DFT results

compound, space group, theory, aggregate compressional wave velocity VP [km/s], transverse sound velocity vt of the polycrystalline aggregate [km/s], ΘD (elastic) [K]
Ba2Mg2PbGe, "Imma, orthorhombic", DFT (PBEsol), 3.347, 1.984, 209.3
Cr3Si-type Ta3Pt, -, PET-OMAD-S (machine-learned potential), 4.431, 2.329, 302.4
IrSi2, "Fm-3m, cubic", MACE-MPA-0 (machine-learned potential), 5.133, 1.885, 254.3
Co7Ge, "Fm-3m, cubic", MACE-MPA-0 (machine-learned potential), 5.896, 3.087, 460.3
PuNi3, Pm-3m, SevenNet-l3i5 (machine-learned potential), 4.221, 1.974, 271.1
LuScZnIn, "I4/mmm, tetragonal", DFT (PBEsol), 4.009, 2.223, 267.8
CdLa3O, "Pm-3m, cubic", SevenNet-l3i5 (machine-learned potential), 3.541, 1.649, 183.6
Ta5Pt, "Cmmm, orthorhombic", DFT (PBEsol), 4.341, 2.127, 276.3
VNiSi, "C2/m, monoclinic", DFT (PBEsol), 6.761, 3.179, 465.2
Ba2P, "Fd-3m, cubic", PET-OMAD-S (machine-learned potential), 4.136, 2.610, 237.3
B4P2AsSb, Pmm2, DFT (PBEsol), 8.179, 5.212, 716.4
Rb2Sc2F4Br3Cl, "I4mm, tetragonal", HSE06 hybrid DFT, 4.547, 2.546, 288.5